First-principles data

Task: estimate the r²SCAN+rVV10 result for Mn2Se3S (space group No. 6) (at 300 K).
Answer: upper cut-off frequency enclosing 50% of the integrated spectral thermal conductivity κ(ω) for 100 nm grains 76 cm-1 and upper cut-off frequency enclosing 90% of the integrated spectral thermal conductivity κ(ω) for 100 nm grains 123 cm-1